Calculated properties

[r2SCAN] InPt9Y2 (P4/mmm): closest Pt–In contact distance = 2.83 Å, shortest Pt–Pt distance = 2.83 Å, closest Y–Pt contact distance = 2.88 Å
[r2SCAN+U] FeSe2O5 (C2/c): energy separation to the next valence band of the same spin = 0.00 eV
[r2SCAN] Zn3Pd2Ni (100) surface (P4/mmm), half a plane of Zn termination above NiPd2: surface energy per unit area = 1.74 J/m2
[r2SCAN] Os2As3P (Pm): mean atoms-in-molecules (AIM) charge on Os = 0.01 e, mean atoms-in-molecules (AIM) charge on As = 0.02 e, mean atoms-in-molecules (AIM) charge on P = -0.10 e
[r2SCAN+U and HSE06] Sr6BiFeB6O18 (R-3): static k value = 13.1
[r2SCAN+rVV10] TlSr5I5 (C2/m): closest Tl–Sr contact distance = 3.13 Å, closest Sr–I contact distance = 3.34 Å
[r2SCAN+D3(BJ)-ATM] KBa2BiO (P2/m), S substituting for O, 1 in 6: energy of substitution = 1.59 eV
[r2SCAN] ν-samarium borate: elastic modulus c44 = 37.7 GPa, elastic modulus c55 = 63.2 GPa, elastic modulus c66 = 45.2 GPa, elastic modulus c14 = -0.1 GPa, elastic modulus c15 = -45.9 GPa, elastic modulus c16 = -49.5 GPa